Computed values

We ran HSE06 with r2SCAN's spin-orbit shift on CdPSe3 on ZrNI and found that its theoretical lower sheet's gap is 1.168 eV and its theoretical upper sheet's gap is 2.368 eV. When In2Se3-oct on PtSe2 is calculated with HSE06 with r2SCAN's spin-orbit shift, the theoretical lower sheet's gap is 1.74 eV and the theoretical upper sheet's gap is 1.50 eV. When a PtSeS/Mo$_{0.5}$W$_{0.5}$Te$_{2}$ heterobilayer is calculated with HSE06 with r2SCAN's spin-orbit shift, the theoretical lower sheet's gap is 1.29 eV and the theoretical upper sheet's gap is 2.11 eV. We ran HSE06 with r2SCAN's spin-orbit shift on a MoSi$_{2}$N$_{4}$/GeI$_{2}$ heterobilayer and found that its theoretical lower sheet's gap is 2.665 eV and its theoretical upper sheet's gap is 2.396 eV. When a MoTeS/WSe$_{2}$ heterobilayer is calculated with HSE06 with r2SCAN's spin-orbit shift, the theoretical lower sheet's gap is 1.72 eV and the theoretical upper sheet's gap is 1.49 eV. When a BN/In2Se3-oct heterobilayer is calculated with HSE06 with r2SCAN's spin-orbit shift, the theoretical lower sheet's gap is 1.50 eV and the theoretical upper sheet's gap is 5.65 eV. We ran HSE06 with r2SCAN's spin-orbit shift on a Mo$_{0.25}$W$_{0.75}$S$_{2}$/ZrS$_{2}$ heterobilayer and found that its theoretical lower sheet's gap is 1.981 eV and its theoretical upper sheet's gap is 2.048 eV. When SnS on ZrSe2 is calculated with HSE06 with r2SCAN's spin-orbit shift (remark: unreliable, as it has next to no gap), the theoretical lower sheet's gap is 1.075 eV and the theoretical upper sheet's gap is 2.126 eV. We ran HSE06 with r2SCAN's spin-orbit shift on LaOCl on antimonene and found that its theoretical lower sheet's gap is 1.47 eV and its theoretical upper sheet's gap is 5.90 eV. We ran HSE06 with r2SCAN's spin-orbit shift on a CH/HfNBr heterobilayer (remark: unreliable, as it has next to no gap) and found that its theoretical lower sheet's gap is 2.97 eV and its theoretical upper sheet's gap is 4.32 eV. When a TeO$_{2}$/BiTeI heterobilayer is calculated with HSE06 with r2SCAN's spin-orbit shift, the theoretical lower sheet's gap is 1.17 eV and the theoretical upper sheet's gap is 3.67 eV. We ran HSE06 with r2SCAN's spin-orbit shift on BiITe on PtSe2 and found that its theoretical lower sheet's gap is 1.74 eV. When SnSe2 on PtTe2 is calculated with HSE06 with r2SCAN's spin-orbit shift (remark: unreliable, as it has next to no gap), the theoretical lower sheet's gap is 0.646 eV and the theoretical upper sheet's gap is 1.45 eV. We ran HSE06 with r2SCAN's spin-orbit shift on a CdI$_{2}$/HfNBr heterobilayer and found that its theoretical lower sheet's gap is 2.97 eV and its theoretical upper sheet's gap is 3.12 eV.